Simulation summary

KRbS4Sb2 [C2], (001) in-plane biaxial strain of +1.6%
functional: r²SCAN
lowest optical phonon at the zone centre (negative if imaginary): 40.31 cm⁻¹

La2AsN [P4/mmm]
functional: PET-OMat-S (machine-learned potential)
lowest optical phonon at the zone centre (negative if imaginary): -213.2 cm⁻¹

Ag2CrO2 [P-3m1]
functional: BLYP
lowest optical phonon at the zone centre (negative if imaginary): 48.06 cm⁻¹

LiMgLaPd2 [I-4m2], -0.8% uniaxial strain along [100]
functional: PBEsol
lowest optical phonon at the zone centre (negative if imaginary): 81.25 cm⁻¹

SnGe [Imm2]
functional: LDA
lowest optical phonon at the zone centre (negative if imaginary): 37.81 cm⁻¹

Ge2O7ScY [C2]
functional: MACE-MPA-0 (machine-learned potential)
lowest optical phonon at the zone centre (negative if imaginary): 92.89 cm⁻¹

La2NO3Pt2 [Fmmm]
functional: HSE06
lowest optical phonon at the zone centre (negative if imaginary): -380.1 cm⁻¹

alpha-IrV, -1% uniaxial deformation along [100]
functional: PBEsol
lowest optical phonon at the zone centre (negative if imaginary): 122.1 cm⁻¹

SnSi6C [Pm], -2.25% biaxial strain in the (100) plane, other dimensions held
functional: PET-OMat-S (machine-learned potential)
lowest optical phonon at the zone centre (negative if imaginary): 58.52 cm⁻¹

Ni2Cl5F3 [Cm]
functional: r²SCAN
remark: not the ground state; doubtful
lowest optical phonon at the zone centre (negative if imaginary): -319.9 cm⁻¹

AlN7Sc6 [Immm], under biaxial strain of +1.6% in the (001) plane, other dimensions fixed
functional: HSE06
lowest optical phonon at the zone centre (negative if imaginary): -157.2 cm⁻¹

Al4O4I3Br [Cm], on the lattice of Sc4O4I3Br
functional: SevenNet-0+D3(BJ) (machine-learned potential)
lowest optical phonon at the zone centre (negative if imaginary): -160.6 cm⁻¹

AgAl2LiSe3Te [P1]
functional: r²SCAN
lowest optical phonon at the zone centre (negative if imaginary): 44.83 cm⁻¹
mean electronic relative permittivity: 5.641
long-wavelength refractive index (mean over directions): 2.375

CoPtSi [F-43m]
functional: HSE06
lowest optical phonon at the zone centre (negative if imaginary): 251.0 cm⁻¹

S3Se3Sn2Zr [P3m1], -0.75% uniaxial deformation along [11-20]
functional: r2SCAN+D3(BJ)
lowest optical phonon at the zone centre (negative if imaginary): 20.36 cm⁻¹

CdHgSSe [R3m]
functional: r²SCAN
lowest optical phonon at the zone centre (negative if imaginary): 25.73 cm⁻¹
mean lattice thermal conductivity at 300 K: 1.385 W/(m K)
lattice thermal conductivity across the c axis at 300 K: 1.463 W/(m K)
mean lattice thermal conductivity at 300 K with a single isotope of each element: 1.396 W/(m K)

AsBi2PSc4 [P2/m], pressure: 1.5 GPa
functional: MACE-MPA-0 (machine-learned potential)
lowest optical phonon at the zone centre (negative if imaginary): 58.12 cm⁻¹

O5SSbScZn2 [P1]
functional: PBEsol
lowest optical phonon at the zone centre (negative if imaginary): 86.72 cm⁻¹
mean electronic relative permittivity: 5.652
long-wavelength refractive index (mean over directions): 2.377

MgPb2Se5Sn2 [R3m], cell parameters taken from MgCd2Sn2Se5
functional: PET-OMat-S (machine-learned potential)
lowest optical phonon at the zone centre (negative if imaginary): 42.38 cm⁻¹

In3AlAs2Sb2 [Pmm2], +3% uniaxial strain along [010]
functional: PBEsol
lowest optical phonon at the zone centre (negative if imaginary): 35.61 cm⁻¹

HfO4Ta [I41md], cell parameters taken from HfVO4
functional: r²SCAN
lowest optical phonon at the zone centre (negative if imaginary): -127.6 cm⁻¹

Al4InN2P3 [R3m], (10-10) in-plane biaxial strain of +3%
functional: PBEsol
lowest optical phonon at the zone centre (negative if imaginary): 58.31 cm⁻¹

Ag2BaS2Se2Sn [C2], (001) in-plane biaxial strain of -1%
functional: HSE06
lowest optical phonon at the zone centre (negative if imaginary): 38.88 cm⁻¹

Al2Cu3Ru [Cmmm], cell parameters taken from NiCu3Al2
functional: r²SCAN
lowest optical phonon at the zone centre (negative if imaginary): 154.6 cm⁻¹

Cs2K2CdP2 [R-3m]
functional: PET-MAD-S 1.6 (machine-learned potential)
lowest optical phonon at the zone centre (negative if imaginary): 39.65 cm⁻¹
mean lattice thermal conductivity at 300 K: 0.712 W/(m K)
lattice thermal conductivity across the c axis at 300 K: 0.777 W/(m K)
lattice thermal conductivity along the c axis at 300 K: 0.581 W/(m K)
mean lattice thermal conductivity at 300 K with a single isotope of each element: 0.713 W/(m K)

Al3As2Sb [P3m1]
functional: LDA
lowest optical phonon at the zone centre (negative if imaginary): 53.97 cm⁻¹

C4SiTaTi2 [P3m1], -2.4% strain along the [0001] axis, no transverse cell relaxation
functional: MACE-MPA-0 (machine-learned potential)
lowest optical phonon at the zone centre (negative if imaginary): 73.25 cm⁻¹

Cs3RbAu2P2 [Pm], +1.5% biaxial strain in the (001) plane
functional: r²SCAN
lowest optical phonon at the zone centre (negative if imaginary): 24.11 cm⁻¹

In4SSe2Te [Cm], (100) in-plane biaxial strain of -1.5%
functional: r2SCAN+D3(BJ)
lowest optical phonon at the zone centre (negative if imaginary): 39.82 cm⁻¹

Sr2TaNbO7 [Cm], -4.5% biaxial strain in the (001) plane, other dimensions held
functional: r²SCAN
lowest optical phonon at the zone centre (negative if imaginary): -42.47 cm⁻¹
mean electronic relative permittivity: 3.286
long-wavelength refractive index (mean over directions): 1.813

Ge4SSeTe2 [R3m]
functional: MACE-MPA-0 (machine-learned potential)
lowest optical phonon at the zone centre (negative if imaginary): 40.82 cm⁻¹

Ta3VW2 [P4/mmm]
functional: SG4
lowest optical phonon at the zone centre (negative if imaginary): 67.56 cm⁻¹